Simulation summary

Q: What does HSE06 give for AuInSe2 (Fdd2)?
A: The magnetic moment is 0.00 μB/formula unit.

Task: estimate the r2SCAN result for Fe4Pt5Ga (P4/mmm).
Answer: magnetic moment 0.00 μB per formula unit

Task: estimate the r2SCAN result for AlPd3 (No. 221).
Answer: magnetic moment 0.00 μB/formula unit

Task: estimate the HSE06 result for CaGeP2 (I-42d).
Answer: total spin moment per formula unit 0.00 μB

Task: estimate the PBE result for C2Mn5ScSn2 (No. 139) (remark: another spin order may be lower).
Answer: magnetic moment 14.25 μB/formula unit

Q: What does SOGGA11 give for CrO3Sb (No. 161)?
A: The net magnetic moment is 0.00 μB/formula unit.

Task: estimate the PBE result for KYSn (Pnma).
Answer: net moment per formula unit 0.00 μB

Q: What does r2SCAN give for H2PbCr2As2O10 (C2/m) (remark: another spin order may be lower)?
A: The magnetic moment is 6.00 μB/formula unit.

Task: estimate the LDA result for FeCo6Ge (P-6m2).
Answer: total spin moment 9.06 μB/formula unit

Q: What does r2SCAN give for AlCaGe2 (No. 164)?
A: The total spin moment is 0.00 μB/formula unit.

Task: estimate the r2SCAN+rVV10 result for Ag2Mg2O3 (No. 141).
Answer: net moment 0.00 μB/formula unit

Task: estimate the r2SCAN result for GeTe4Zn2 (No. 82).
Answer: magnetic moment 0.00 μB per formula unit